Simulation summary

r2SCAN run on SnSb₂O₆ (P3̄1m) finished: electron Frohlich coupling = 2.27, electron polaron binding = 94 meV, electron polaron mass = 0.59 m_e, hole Frohlich coupling = 2.95, hole polaron binding = 123 meV, hole polaron mass = 1.2 m_e
r2SCAN run on witherite (BaCO₃) finished: electron Frohlich coupling = 4.31, electron polaron binding = 193 meV, electron polaron mass = 2.6 m_e, hole Frohlich coupling = 9.70, mean longitudinal polar phonon = 42 meV